DFT results

When Pd (space group Fm-3m) (at 20 GPa) is calculated with r²SCAN, the calculated bandgap energy is 0.00 eV. Measurements on Pd (Fm-3m) at ambient pressure find a band gap of 0 eV (a metal, no gap).
We ran r²SCAN on Cs2VF6 (space group I4/mmm) and found that its density is 3.94 g cm⁻³, its signed distance to the hull of all other phases (positive above) is -40 meV per atom and its cohesive energy per atom is 4.50 eV per atom.